Calculated properties

At the PBEsol level, Pt5NiGe3 (Amm2) (at 9 GPa) shows a volume of 14.1 Å³ per atom.